## triclinic Ag<sub>5</sub>Cr<sub>2</sub>F<sub>12</sub> (#2)
r²SCAN+U results
bulk modulus K: 48 GPa

## rhombohedral NaInSe<sub>2</sub> (#166)
r²SCAN+SOC results
thermoelectric power of the undoped crystal parallel to the a axis at 900 K: -356 μV K⁻¹
undoped thermopower at 900 K with ∇T along c: -738 μV K⁻¹

## Zn2TiO4 (P4322), Cu substituting for Zn (6-fold site), 1 in 8
DFT-PBEsol results
substitution energy E<sub>sub</sub>: 2.1 eV

## monoclinic magnesium metaborate (#15), conduction-band electrons
HSE06+SOC results
(PF/τ)_max (300 K): 3.3 ×10¹⁰ W/(m K² s)
(PF/τ)_max (600 K): 9.2 ×10¹⁰ W/(m K² s)
(PF/τ)_max (900 K): 17 ×10¹⁰ W/(m K² s)

## monoclinic LiTlNd<sub>2</sub>Mo<sub>4</sub>O<sub>16</sub> (#15), vacant Nd site (Va<sub>Nd</sub>), in the growth limit that most favours this defect
r²SCAN with HSE06 band edges results
remark: further charges may be stable
formation energy at the VBM for charge state -2: 5.42 eV
formation energy at the VBM for charge state -3: 7.08 eV

## non-crystalline Se<sub>0.64</sub>Ge<sub>0.3</sub>In<sub>0.06</sub>
r²SCAN with HSE06's shift results
remark: a learned potential made the glass; this method failed a lab check: Tauc gap, between like materials
theoretical optical gap E<sub>opt</sub> from Tauc extrapolation: 1.548 eV

## rhombohedral LaAgSeS (#166), mobile holes (h⁺)
HSE06+SOC results
(PF/τ)_max (300 K): 11 ×10¹⁰ W/(m K² s)
(PF/τ)_max (600 K): 30 ×10¹⁰ W/(m K² s)
(PF/τ)_max (900 K): 49 ×10¹⁰ W/(m K² s)

## Cs2MnBr5 (P4/mmm)
r²SCAN+U+rVV10 shifted to the HSE06 gap results
ordinary refractive index at 589 nm: 2.23
n<sub>c</sub>(589 nm): 1.79

## orthorhombic Zr<sub>3</sub>CoB<sub>7</sub> (#63)
DFT-r2SCAN results
mean atoms-in-molecules (AIM) basin volume for Zr: 12.3 Å^3
mean atoms-in-molecules (AIM) basin volume for Co: 9.5 Å^3
mean atoms-in-molecules (AIM) basin volume for B: 9.0 Å^3

## trigonal Sn<sub>2</sub>GeSi<sub>9</sub> (#156), +2.4% axial strain in the [0001] direction
DFT-PBEsol results
mean atomic volume: 23 Å³/atom

## Sc2InAl5 (Amm2)
DFT-r2SCAN results
reflectance at 450 nm: 61 %
reflectance at 550 nm: 58 %
reflectance at 633 nm: 61 %
reflectance at 650 nm: 61 %

## monoclinic ScFePt<sub>2</sub> (#12)
HISS results
density of states within about 0.4 eV of the Fermi energy: 0.238 states/eV per atom
electron spin polarization in an energy window around E<sub>F</sub>: -30.78 %
maximum site-projected spin moment: 3.461 Bohr magnetons

## CdVO3 (Pnma), at 600 K
r²SCAN+U results
phonon thermal conductivity in the a direction inside one 100 nm grain: 1.2 W m⁻¹ K⁻¹
intragranular κ<sub>lat</sub> along the b axis (grain size 100 nm): 2.5 W m⁻¹ K⁻¹
c-axis lattice thermal conductivity of a single 100 nm grain: 1.2 W m⁻¹ K⁻¹

## Cu2Au3Zn2 (C2/m)
DFT-r2SCAN results
stiffness matrix element C<sub>46</sub>: -7.9 GPa

## hexagonal ScTi<sub>5</sub> (#189)
DFT-r2SCAN results
(ρλ)_max (worst transport axis): 18.7 ×10⁻¹⁶ Ω m²

## triclinic Li<sub>3</sub>Ag<sub>3</sub>P<sub>2</sub>S<sub>8</sub> (#1)
DFT-r2SCAN results
energy above hull (E<sub>hull</sub>): 1 meV per atom
cohesive energy: 3.41 eV atom⁻¹
ρ<sub>calc</sub>: 3.36 g/cm³